HSE06 predicts that ordered BeTe₀.₂₅Se₀.₇₅ [Pmn2₁] has a cell volume per atom of 18 Å^3/atom.

r2SCAN predicts that TaW [Fd-3m] has a cell volume per atom of 17 Å^3/atom.